Simulation summary

- Sr3Ga2SnSi [Imm2]: DFT-HSE06 lowest zone-centre optic mode frequency (negative when imaginary) 58.05 cm^-1
- Ca-Pt-Zn compound CaPt2Zn4 [P4_2/mnm]: DFT-r2SCAN DOS(EF) 0.29 per eV per atom
- lithium tin fluoride LiSn2F5 [Cc]: DFT-r2SCAN ΔE(VB1–VB2) 0.00 eV
- Sr3NF3 [Pm-3m]: DFT-PBEsol (remark: doubtful) mean high-frequency relative permittivity 3.701, zero-frequency electronic refractive index (directional average) 1.924
- Ta-W-Co-Ni compound TaWCo3Ni3 [Amm2]: EAM (force field) (remark: without LO-TO splitting) highest Γ-point phonon frequency 300 cm^-1
- B2 IrAl [Pm-3m], at 600 K: DFT-r2SCAN median mean free path of heat-carrying phonons 32 nm, median phonon group velocity (heat-carrying modes) 2.0 km s⁻¹, median phonon lifetime (heat-carrying modes) 12 ps
- Nb2SiTe4 [P2_1/c]: r2SCAN+rVV10 bulk modulus K 41 GPa
- FeSbSe [P2_1/c], Se-site N (N_{Se}): r2SCAN with HSE06 band edges number of unpaired spins in charge state +3 2, number of unpaired spins in charge state +2 1
- palladium (110)/yttrium fluoride (010): r2SCAN+rVV10 (remark: this method failed a lab check: work of separation) ideal work of separation 0.53 J m-2
- Mo-Co-Rh compound Mo5CoRh6 [Immm]: DFT-r2SCAN V/N 14.2 Å3/atom
- yttrium germanide Y5Ge3 [P6_3/mcm], neutral vacant Ge site (Va_{Ge}), at the Ge-rich extreme: DFT-r2SCAN ΔEf without atomic relaxation 3.86 eV
- Nb-Mn-Al compound NbMn4Al [F-43m]: MACE-MPA-0 (machine-learned potential) lowest zone-centre optic mode frequency (negative when imaginary) 94.71 cm^-1
- Ba3Ti2S7 [I4/mmm], at 2 GPa: DFT-r2SCAN lowest zone-centre optic mode frequency (negative when imaginary) -87.42 cm^-1
- ThAl [Cmcm]: DFT-r2SCAN largest sphere-integrated spin magnetic moment 0.15 Bohr magnetons
- magnesia, Mg-site B (B_{Mg}): r2SCAN with HSE06 band edges number of unpaired spins in charge state +1 0.00, number of unpaired spins in charge state 0 1, number of unpaired spins in charge state -1 0.00
- CrNa2H2F8 [C2/m]: r2SCAN with spin–orbit coupling spin part of the magnetisation 0.17 T